When Cu1 O1 S1 Sc1 in R-3m is calculated with r2SCAN, the rms atomic displacement of copper per Cartesian direction at 298 K is 0.113 Å, the rms atomic displacement of scandium per Cartesian direction at 298 K is 0.072 Å, the rms atomic displacement of oxygen per Cartesian direction at 298 K is 0.076 Å and the rms atomic displacement of sulfur per Cartesian direction at 298 K is 0.081 Å.